Calculated properties

Compound & Space group & Method & Result & expt. \\
\hline
Sc3Zn2In4 & C2/m, no. 12 & r²SCAN & electrons per atom (filled shells, In 5p) 2.7; band centre from the Fermi level (filled shells, In 5p) -2.96 eV & - \\
α-gallium(III) nitride & - & HSE06 & theoretical least direct gap 3.20 eV; theoretical band gap with spin-orbit coupling 3.19 eV & band gap 3.42 eV (direct), band gap 3.39 eV (bulk) \\